orthorhombic O4 Sc4 Se3 (space group Amm2, No. 38) | r²SCAN (remark: has imaginary modes) | softest phonon mode frequency (negative if unstable) -60 1/cm | maximum phonon wavenumber 620 1/cm | highest LO phonon frequency at Γ 596 1/cm
anti-K2NiF4-type Ca4Sb2O(110) slab, terminated by half a plane of Ca, with Ca2Sb2O beneath, from the bulk band edges | r²SCAN+rVV10 | surface ionization potential (IP) 2.66 eV
orthorhombic Bi2 In1 Se4 (space group Pbam, No. 55) | GGA-PBEsol | formation enthalpy -0.33 eV/atom
monoclinic Br2 I4 Li1 U1 (space group C2/m, No. 12) | r²SCAN+rVV10 | average partial charge on lithium by Bader partitioning 0.90 e | average partial charge on uranium by Bader partitioning 2.05 e | average partial charge on iodine by Bader partitioning -0.46 e | average partial charge on bromine by Bader partitioning -0.56 e
TaGe2 (space group P4/nmm) | r²SCAN | Ta-site V_zz -11.3 ×10²¹ V/m² | (V_xx − V_yy)/V_zz at the Ta site 0.00 | size of the Ta NMR quadrupolar coupling C_Q 868 MHz | highest pure quadrupole resonance frequency of tantalum 186 MHz
Ag2CdSnSe3S (space group Cm), F on Se's site, site 4b at 0.12 0.24 0.74 | DD-RSH-CAM | (+/0) level relative to the valence band maximum 1.10 eV | (+/0) level's depth below the conduction band minimum 0.01 eV
hexagonal Ge1 Pt1 Si1 (space group P-62m, No. 189) | GGA-PBEsol | lowest ω_opt(Γ) (< 0 if imaginary) -85.64 1/cm
monoclinic As1 Au1 O1 S1 (space group P2_1, No. 4), F dopant on an O site (F_O), 2a site (0.08, -0.08, 0.47), most favorable growth conditions for the defect | r²SCAN with HSE06 band edges | formation energy (charge +1, Fermi level at VBM) -0.34 eV | formation energy (charge 0, Fermi level at VBM) 1.13 eV | formation energy (charge -1, Fermi level at VBM) 2.66 eV